Calculated properties

[r2SCAN+rVV10] orthorhombic Sc3ZrC3 [Amm2]: density = 4.19 g/cm3, formation energy with respect to competing phases = 54 meV atom⁻¹, cohesive energy (E_coh) = 6.67 eV/atom, DOS at EF = 0.21 per eV per atom